Calculated properties

At the OFR2 level, Si on the Al site (site 4 of 7) in Ru2Pt5AgAl7 (No. 8) (1/21 substitution) (remark: doubtful: it includes the strain energy of another functional's geometry) shows an energy of substitution of 0.12 eV.
At the AM05 level, Bi on the Pb site (site 2 of 7) in Pb7S3Se3Te (No. 1) (1/14 substitution) (remark: doubtful: it includes the strain energy of another functional's geometry) shows an energy of substitution of 0.84 eV.
According to DFT-r2SCAN, Cl on the O site in MgHOF (No. 62) (1/8 substitution) has an energy of substitution of 7.01 eV.
At the DFT-PBEsol level, Br on the I site in Na2ScO6I (No. 148) (1/4 substitution) shows an energy of substitution of 4.62 eV.
According to DFT-HSE06, Hf on the In site (7-fold site) in Pd3In7 (No. 229) (1/28 substitution) has an energy of substitution of 0.64 eV.
According to DFT (LDA), Au substituting for Zn in TiZnIn2 (P4/mmm) (1 in 8) (remark: doubtful: it includes the strain energy of another functional's geometry) has an energy of substitution of -0.57 eV.
According to r2SCAN+SOC, Cd on the Mg site in MgIn2Po4 (No. 82) (1/5 substitution) (remark: doubtful: it includes the strain energy of another functional's geometry) has an energy of substitution of 0.66 eV.
At the r2SCAN+rVV10 level, C on the P site in SrGe2P2 (No. 166) (1/14 substitution) shows an energy of substitution of 2.46 eV.